First-principles data

CsRb3K2As2 (space group P3m1), +1% uniaxial strain along [0001]
functional: DFT (LDA)
N(E) within ~0.2 eV of E_F: 0.624 states/eV per atom

CrP (space group Cmcm)
functional: DFT (PBEsol)
N(E) within ~0.2 eV of E_F: 0.960 states/eV per atom
⟨v_F⟩: 2.465 10⁵ m/s

La3BiS2 (space group P-3m1), (11-20) surface, 8.6 Å film
functional: DFT (r2SCAN)
N(E) within ~0.2 eV of E_F: 0.608 states/eV per atom

PtIr2Cu3 (space group P-6m2)
functional: DFT (r2SCAN)
N(E) within ~0.2 eV of E_F: 1.023 states/eV per atom

ZrV5O3 (space group P31m), on the lattice of ZrAg5O3
functional: vdW-DF2
N(E) within ~0.2 eV of E_F: 1.261 states/eV per atom
spin polarisation of the electronic states near the Fermi level: 32.87 %
largest atomic spin magnetic moment: 2.063 μ_B

K2N2F (space group C2/m), (010) surface, 3.8 Å film
functional: DFT (PBEsol)
N(E) within ~0.2 eV of E_F: 0.954 states/eV per atom

VNi2Pb (space group P21/m)
functional: DFT (r2SCAN)
N(E) within ~0.2 eV of E_F: 0.891 states/eV per atom

V2Sn (space group I4/mmm), at 6 GPa
functional: DFT (r2SCAN)
N(E) within ~0.2 eV of E_F: 0.623 states/eV per atom
⟨v_F⟩: 3.427 10⁵ m/s

YWF6 (space group Fm-3m), -0.5% biaxial strain in the (001) plane
functional: DFT (PBEsol)
N(E) within ~0.2 eV of E_F: 1.569 states/eV per atom
strain energy: 0.898 meV per atom
average of the two in-plane principal stresses (tension taken as positive): -1.351 GPa

L12 Pt3Ni (space group Pm-3m)
functional: vdW-DF-C09
N(E) within ~0.2 eV of E_F: 1.603 states/eV per atom
⟨v_F⟩: 2.953 10⁵ m/s
largest atomic spin magnetic moment: 0.726 μ_B

VNiGe (space group P21/m), (010) face, 8.1 Å film
functional: hybrid DFT (HSE06)
N(E) within ~0.2 eV of E_F: 0.517 states/eV per atom

Hf2SSeTe2 (space group Imm2)
functional: DFT (r2SCAN)
N(E) within ~0.2 eV of E_F: 0.141 states/eV per atom

Co3Pd (space group P63/mmc), no spin
functional: DFT (PBEsol)
N(E) within ~0.2 eV of E_F: 3.080 states/eV per atom

YZrTe (space group P4/nmm), on the lattice of ScZrTe
functional: r2SCAN+SOC
N(E) within ~0.2 eV of E_F: 0.498 states/eV per atom

SrRu2Se6 (space group P-31m)
functional: LAK
N(E) within ~0.2 eV of E_F: 0.254 states/eV per atom

LaOsGe3 (space group I4mm)
functional: hybrid DFT (HSE06)
N(E) within ~0.2 eV of E_F: 0.295 states/eV per atom

CaRuRhP2 (space group I-4m2), on the lattice of SrRuRhP2
functional: hybrid DFT (HSE06)
N(E) within ~0.2 eV of E_F: 0.252 states/eV per atom

L12 ZrRh3, +1.2% biaxial strain in the (111) plane
functional: HSE03
N(E) within ~0.2 eV of E_F: 0.626 states/eV per atom
⟨v_F⟩: 5.744 10⁵ m/s
strain energy: 6.346 meV per atom
average of the two in-plane principal stresses (tension taken as positive): 5.507 GPa

Ba4Sr4Ca5 (space group I4/m), (101) face, 11.0 Å film
functional: SOGGA
N(E) within ~0.2 eV of E_F: 1.565 states/eV per atom

CaAl (space group P63/mmc)
functional: BEEF-vdW
remark: doubtful
N(E) within ~0.2 eV of E_F: 0.629 states/eV per atom

Hf3Si2 (space group P4/mbm)
functional: N12
N(E) within ~0.2 eV of E_F: 0.676 states/eV per atom

LuO3 (space group Cmcm), +1% biaxial strain in the (001) plane
functional: DFT (r2SCAN)
N(E) within ~0.2 eV of E_F: 1.060 states/eV per atom
strain energy: 0.984 meV per atom
average of the two in-plane principal stresses (tension taken as positive): 1.507 GPa

V6GeAs (space group Pm-3)
functional: DFT (r2SCAN)
N(E) within ~0.2 eV of E_F: 1.048 states/eV per atom

Ti2Rh (space group I4/mmm)
functional: revTPSS
N(E) within ~0.2 eV of E_F: 0.459 states/eV per atom
⟨v_F⟩: 4.152 10⁵ m/s